formula	symmetry	functional	remark	result
PdNiSn2	P4mm	PET-OMat-S (machine-learned potential)	-	volume of the conventional unit cell (4 atoms) 73.27 Å³; volume per atom 18.32 Å³
MgCdZn3S5	R3m	LDA	-	volume of the conventional unit cell (hexagonal axes) 614.0 Å³; number of formula units Z 3
BaMgMoO5	P21/c	r²SCAN	-	volume of the conventional unit cell (32 atoms) 473.9 Å³
LuScAl2O6	P21/c	PBE	-	volume of the conventional unit cell (20 atoms) 226.7 Å³; volume per atom 11.34 Å³
Cs6AgAuS2	P-6m2	r²SCAN	-	volume of the conventional unit cell 527.6 Å³; number of formula units Z 1
Li8PaO6	R-3	r2SCAN+rVV10	-	volume of the conventional unit cell (hexagonal axes, 45 atoms) 438.8 Å³
SrCd4	Imma	r²SCAN	-	volume of the conventional unit cell (20 atoms) 528.2 Å³
ε-tellurium tetraiodide	-	revPBE	it relaxed far from the starting structure	volume of the conventional unit cell 6686 Å³; number of atoms in the cell 80
LaNiN2	P4/mmm	r²SCAN	-	volume of the conventional unit cell 52.45 Å³; number of formula units Z 1
Cd4Ag	I4/m	r²SCAN	doubtful	volume of the conventional unit cell (10 atoms) 203.6 Å³
SrPbHf2O6	I-42m	MACE-MPA-0 (machine-learned potential)	-	volume of the conventional unit cell 281.8 Å³; number of formula units Z 2
Na5VF9	Pmc21	PBE+U	-	volume of the conventional unit cell (30 atoms) 413.7 Å³
Ca3Ni2Ga3	C2/m	MACE-MPA-0 (machine-learned potential)	-	volume of the conventional unit cell 350.6 Å³; number of atoms in the cell 16
Pt3Ge	I4/mcm	r²SCAN	-	volume of the conventional unit cell (16 atoms) 244.3 Å³
Co2GaGe2	P-3m1	revTPSS	-	volume of the conventional unit cell 66.45 Å³; number of atoms in the cell 5; volume per atom 13.29 Å³
Hg2SeTe	P3m1	Stillinger-Weber (force field)	-	volume of the conventional unit cell 123.4 Å³; number of formula units Z 1; volume per atom 30.84 Å³
Bi3SbTe6	P21/m	PBEsol	-	volume of the conventional unit cell 683.1 Å³; number of formula units Z 2
MnFe2Ga	I4/mmm	MACE-MPA-0 (machine-learned potential)	-	volume of the conventional unit cell 95.38 Å³; number of atoms in the cell 8
LiSrAl3N4 (strontium lithium nitridoaluminate)	P-1	vdW-DF2	-	volume of the conventional unit cell (Z = 4) 436.0 Å³
Ca3V2O8	C2/c	HSE06	-	volume of the conventional unit cell (52 atoms) 660.9 Å³
Cd3HgS4	Amm2	Stillinger-Weber (force field)	-	volume of the conventional unit cell 436.7 Å³; number of atoms in the cell 16
Na2CuP	Cmcm	r2SCAN+rVV10	-	volume of the conventional unit cell (Z = 4) 305.8 Å³; volume per atom 19.11 Å³
SmCr2Si2	P4/nmm	r²SCAN	-	volume of the conventional unit cell 182.4 Å³; number of formula units Z 2
Ga4Al2N3As3	P3m1	SevenNet-l3i5 (machine-learned potential)	-	volume of the conventional unit cell 202.6 Å³; number of atoms in the cell 12; volume per atom 16.89 Å³
Mg2Cd2SeS3	P1	PBEsol	-	volume of the conventional unit cell 187.4 Å³; number of formula units Z 1
SrHg	Pm-3m	r²SCAN	-	volume of the conventional unit cell 62.53 Å³; number of atoms in the cell 2; volume per atom 31.26 Å³
NiTi7V7O24(PO4)	P1	r2SCAN+U	-	volume of the conventional unit cell (Z = 1) 533.3 Å³
ZnCd3S4	P-43m	PBEsol	-	volume of the conventional unit cell 186.3 Å³; number of formula units Z 1
CuGa2SbS2	I-4m2	PBEsol	-	volume of the conventional unit cell (Z = 2) 258.7 Å³; volume per atom 21.56 Å³
RbAgNiF6	P312	r2SCAN+U	-	volume of the conventional unit cell (Z = 1) 156.5 Å³
YHBrI	P-3m1	LDA	-	volume of the conventional unit cell 180.7 Å³; number of formula units Z 2
In2Ti2O7	C2/m	PBEsol	-	volume of the conventional unit cell 301.4 Å³; number of atoms in the cell 22; volume per atom 13.70 Å³